First-principles data

Compound; Symmetry; Theory; Remark; B/G ratio; Longitudinal speed of sound [km/s]; Speed of sound (transverse waves) [km/s]; Mean sound velocity vm [km/s]; Debye temperature [K]; Minimum lattice thermal conductivity κ_min [W m-1 K-1]
AgZnGa2; C2/c, #15; r2SCAN; metallic, and in good metals electrons carry most of the heat; 4.81; 3.39; 1.37; 1.55; 180; 0.52
La5In3O; I4/mcm; r2SCAN; metallic, and in good metals electrons carry most of the heat; 1.77; 3.60; 2.04; 2.27; 216; 0.43
Sr2Cu4Al5; Fmmm, #69; r2SCAN; metallic, and in good metals electrons carry most of the heat; 1.82; 5.04; 2.84; 3.16; 352; 0.84
Pt3Ga7; Im-3m, #229; r2SCAN; metallic, and in good metals electrons carry most of the heat; 2.32; 4.40; 2.30; 2.57; 298; 0.76
LaTiOSe2; C2/m, #12; r2SCAN; -; 1.94; 5.11; 2.82; 3.15; 346; 0.82
Ti3TeCl7; P3m1, #156; r2SCAN+U+rVV10; -; 1.66; 3.05; 1.76; 1.96; 198; 0.42
Pt3Ag2Au; P-3m1, #164; r2SCAN; metallic, and in good metals electrons carry most of the heat; 3.49; 3.92; 1.79; 2.01; 237; 0.65
Ca6NiN5; P63/mcm, #193; r2SCAN; -; 2.34; 6.60; 3.44; 3.85; 448; 1.1
LaCu4Si3; P4/mmm, #123; r2SCAN; metallic, and in good metals electrons carry most of the heat; 1.98; 5.59; 3.07; 3.42; 406; 1.0
C18H12F4MnN2O6; P-1, #2; r2SCAN+rVV10; -; 2.67; 4.52; 2.26; 2.53; 354; 1.1
AgNiSe3; C2/m, #12; r2SCAN; -; 2.99; 3.96; 1.91; 2.14; 234; 0.58
Ba3YIrO6; R-3c, #167; r2SCAN; -; 2.06; 4.97; 2.70; 3.01; 355; 0.90